Simulation summary

When Cs3CuMn2Cl9 (space group C2/m) is calculated with r2SCAN+U+rVV10, the Cs 5p electron count per atom (filled states) is 6.0, the centre of gravity of the occupied Cs 5p states with respect to the top of the valence band is -6.40 eV, the Cu 3d electron count per atom (filled states) is 9.4, the centre of gravity of the occupied Cu 3d states with respect to the top of the valence band is -1.90 eV, the Mn 3d electron count per atom (filled states) is 5.2 and the centre of gravity of the occupied Mn 3d states with respect to the top of the valence band is -3.08 eV.
When AgCd2TeO6 (space group P1) is calculated with r²SCAN, the Ag 4d electron count per atom (filled states) is 9.4, the centre of gravity of the occupied Ag 4d states with respect to the top of the valence band is -2.99 eV, the Cd 4d electron count per atom (filled states) is 9.9, the centre of gravity of the occupied Cd 4d states with respect to the top of the valence band is -6.80 eV, the Te 5s electron count per atom (filled states) is 0.7 and the centre of gravity of the occupied Te 5s states with respect to the top of the valence band is -9.96 eV.
When tetragonal Sn₂Ni₉Zr (space group No. 123) is calculated with r²SCAN, the Sn 5p electron count per atom (filled states) is 3.0 and the EF-referenced center of mass of the occupied Sn 5p partial DOS is -4.58 eV.
When cubic ordered Ba₀.₅Ca₀.₅B₆ (space group No. 225) is calculated with r²SCAN, the Ba 5p electron count per atom (filled states) is 5.9, the EF-referenced center of mass of the occupied Ba 5p partial DOS is -12.27 eV, the B 2p electron count per atom (filled states) is 2.5 and the EF-referenced center of mass of the occupied B 2p partial DOS is -4.31 eV.
We ran r2SCAN+U on triclinic V₄P₇O₂₄ (space group No. 2) and found that its V 3d electron count per atom (filled states) is 3.0, its centre of gravity of the occupied V 3d states with respect to the top of the valence band is -2.90 eV, its P 3p electron count per atom (filled states) is 1.0, its centre of gravity of the occupied P 3p states with respect to the top of the valence band is -7.14 eV, its O 2p electron count per atom (filled states) is 5.0 and its centre of gravity of the occupied O 2p states with respect to the top of the valence band is -4.80 eV.
When Sr2NiPd4Sn3 (space group P-4m2) is calculated with r²SCAN, the Sn 5p electron count per atom (filled states) is 3.0 and the EF-referenced center of mass of the occupied Sn 5p partial DOS is -2.76 eV.
When trigonal Mn₃Hf (space group No. 156) is calculated with r²SCAN, the Hf 5d electron count per atom (filled states) is 3.3, the EF-referenced center of mass of the occupied Hf 5d partial DOS is -2.08 eV, the Mn 3d electron count per atom (filled states) is 5.6 and the EF-referenced center of mass of the occupied Mn 3d partial DOS is -2.98 eV.
We ran r2SCAN+U on monoclinic Pb₃Cu₃P₄O₁₆ (space group No. 15) and found that its Pb 6s electron count per atom (filled states) is 1.9, its centre of gravity of the occupied Pb 6s states with respect to the top of the valence band is -4.94 eV, its Pb 6p electron count per atom (filled states) is 0.8, its centre of gravity of the occupied Pb 6p states with respect to the top of the valence band is -3.62 eV, its Cu 3d electron count per atom (filled states) is 9.2 and its centre of gravity of the occupied Cu 3d states with respect to the top of the valence band is -3.38 eV.
We ran r²SCAN on YbIn3 (space group Pm-3m) and found that its In 5p electron count per atom (filled states) is 1.9 and its EF-referenced center of mass of the occupied In 5p partial DOS is -2.97 eV.
When cubic NbMnTl₆S₈ (space group No. 215) is calculated with r2SCAN+rVV10, the Tl 6s electron count per atom (filled states) is 1.8, the centre of gravity of the occupied Tl 6s states with respect to the top of the valence band is -5.09 eV, the Tl 6p electron count per atom (filled states) is 1.0, the Mn 3d electron count per atom (filled states) is 5.4, the centre of gravity of the occupied Mn 3d states with respect to the top of the valence band is -3.61 eV and the Nb 4d electron count per atom (filled states) is 3.8.
When triclinic C₁₅H₁₅F₃N₂O₂S (space group No. 2) is calculated with r2SCAN+rVV10, the C 2p electron count per atom (filled states) is 2.6, the centre of gravity of the occupied C 2p states with respect to the top of the valence band is -5.35 eV, the H 1s electron count per atom (filled states) is 0.7, the centre of gravity of the occupied H 1s states with respect to the top of the valence band is -5.77 eV, the O 2p electron count per atom (filled states) is 4.5 and the centre of gravity of the occupied O 2p states with respect to the top of the valence band is -4.18 eV.
We ran r²SCAN on orthorhombic RuNiY₂ (space group No. 38) and found that its Y 4d electron count per atom (filled states) is 2.0, its EF-referenced center of mass of the occupied Y 4d partial DOS is -1.91 eV, its Ni 3d electron count per atom (filled states) is 8.8, its EF-referenced center of mass of the occupied Ni 3d partial DOS is -1.92 eV, its Ru 4d electron count per atom (filled states) is 7.6 and its EF-referenced center of mass of the occupied Ru 4d partial DOS is -1.96 eV.
When Ca8Rh3Ag2 (space group Cmmm) is calculated with r²SCAN, the Rh 4d electron count per atom (filled states) is 9.1, the EF-referenced center of mass of the occupied Rh 4d partial DOS is -1.63 eV, the Ag 4d electron count per atom (filled states) is 9.9 and the EF-referenced center of mass of the occupied Ag 4d partial DOS is -5.20 eV.
We ran r²SCAN on monoclinic GaScSi (space group No. 12) and found that its Si 3p electron count per atom (filled states) is 2.9 and its EF-referenced center of mass of the occupied Si 3p partial DOS is -4.17 eV.
When alpha-potassium ytterbium tungstate is calculated with r²SCAN, the K 3p electron count per atom (filled states) is 6.0, the centre of gravity of the occupied K 3p states with respect to the top of the valence band is -11.14 eV, the Yb 5d electron count per atom (filled states) is 1.1, the centre of gravity of the occupied Yb 5d states with respect to the top of the valence band is -3.06 eV, the Yb 4f electron count per atom (filled states) is 13 and the centre of gravity of the occupied Yb 4f states with respect to the top of the valence band is -1.28 eV.
We ran r²SCAN on TlNO3-II (space group P31) and found that its Tl 6s electron count per atom (filled states) is 1.9, its centre of gravity of the occupied Tl 6s states with respect to the top of the valence band is -2.52 eV, its Tl 6p electron count per atom (filled states) is 0.5, its centre of gravity of the occupied Tl 6p states with respect to the top of the valence band is -4.45 eV, its N 2p electron count per atom (filled states) is 1.8 and its centre of gravity of the occupied N 2p states with respect to the top of the valence band is -7.67 eV.
We ran r2SCAN+rVV10 on Cs2LiPuAt6 (space group Fm-3m) and found that its Cs 5p electron count per atom (filled states) is 6.0, its EF-referenced center of mass of the occupied Cs 5p partial DOS is -8.88 eV, its Pu 6d electron count per atom (filled states) is 2.1, its EF-referenced center of mass of the occupied Pu 6d partial DOS is -4.01 eV, its Pu 5f electron count per atom (filled states) is 5.3 and its EF-referenced center of mass of the occupied Pu 5f partial DOS is -1.15 eV.
When C3H9NO3S (space group P212121) is calculated with r2SCAN+rVV10, the C 2p electron count per atom (filled states) is 3.1, the centre of gravity of the occupied C 2p states with respect to the top of the valence band is -4.64 eV, the H 1s electron count per atom (filled states) is 0.7, the centre of gravity of the occupied H 1s states with respect to the top of the valence band is -5.44 eV, the O 2p electron count per atom (filled states) is 4.9 and the centre of gravity of the occupied O 2p states with respect to the top of the valence band is -2.38 eV.
We ran r²SCAN on monoclinic CuZr₂As (space group No. 11) and found that its As 4p electron count per atom (filled states) is 3.8 and its EF-referenced center of mass of the occupied As 4p partial DOS is -4.12 eV.
We ran r²SCAN on SmAu3Al7 (space group R-3c) and found that its Sm 5d electron count per atom (filled states) is 2.4, its EF-referenced center of mass of the occupied Sm 5d partial DOS is -2.51 eV, its Au 5d electron count per atom (filled states) is 9.5, its EF-referenced center of mass of the occupied Au 5d partial DOS is -6.09 eV, its Al 3p electron count per atom (filled states) is 2.2 and its EF-referenced center of mass of the occupied Al 3p partial DOS is -3.78 eV.
When trigonal Mg₂K₂Ge₂O₇ (space group No. 162) is calculated with r²SCAN, the O 2p electron count per atom (filled states) is 5.2 and the centre of gravity of the occupied O 2p states with respect to the top of the valence band is -1.76 eV.
When tetragonal NbFr₂Br₄Cl₂ (space group No. 139) is calculated with r2SCAN+rVV10, the Nb 4d electron count per atom (filled states) is 3.6, the Br 4p electron count per atom (filled states) is 5.5, the centre of gravity of the occupied Br 4p states with respect to the top of the valence band is -2.88 eV, the Cl 3p electron count per atom (filled states) is 5.4 and the centre of gravity of the occupied Cl 3p states with respect to the top of the valence band is -3.96 eV.
When tetragonal MgLa₂S₄ (space group No. 122) is calculated with r²SCAN, the La 5d electron count per atom (filled states) is 1.8, the La 4f electron count per atom (filled states) is 0.2, the centre of gravity of the occupied La 4f states with respect to the top of the valence band is -1.36 eV, the S 3p electron count per atom (filled states) is 4.9 and the centre of gravity of the occupied S 3p states with respect to the top of the valence band is -1.85 eV.
When rhombohedral BaNiC₂O₆ (space group No. 148) is calculated with r2SCAN+U, the O 2p electron count per atom (filled states) is 4.9 and the centre of gravity of the occupied O 2p states with respect to the top of the valence band is -3.33 eV.